Within r2SCAN, calcium vanadium oxide (CaVO3) (space group C2/m, #12) is found to have a magnetic moment per formula unit of 1.0 μB.

Within r2SCAN, copper vanadium oxide (Cu2VO5) (space group Pnnm, #58) is found to have a magnetic moment of 0.00 μB/formula unit.